r2SCAN predicts that ZrNi<sub>4</sub>B<sub>4</sub> (space group P4<sub>2</sub>/nmc, tetragonal) has an E above hull of 91 meV/atom, a cohesive energy E<sub>c</sub> of 5.91 eV/atom, a DOS at the Fermi level of 0.47 per eV per atom, a γ<sub>band</sub> of 9.90 mJ/(mol K²) and a calculated density of 7.26 g/cc. r2SCAN predicts that AgCuPtO<sub>4</sub> (space group C2/m, monoclinic) has a constant-volume heat capacity at 50 K of 26.6 J/(mol K), a constant-volume heat capacity at 100 K of 58.8 J/(mol K), a constant-volume heat capacity at 200 K of 107.8 J/(mol K), a constant-volume heat capacity at 298 K of 135.8 J/(mol K), a constant-volume heat capacity at 600 K of 163.1 J/(mol K) and a constant-volume heat capacity at 1000 K of 170.1 J/(mol K).